{"compound": "Pb2CGe", "space_group": "R3m", "method": "PET-OMat-S (machine-learned potential)", "volume of the unit cell (hexagonal axes, Z = 3) [Å³]": 313.4}
{"compound": "B2 Ir5 Sc2 Ti1", "space_group": "P4/mbm, #127", "method": "DFT (r2SCAN)", "unit cell volume [Å³]": 272.2, "number of formula units Z": 2}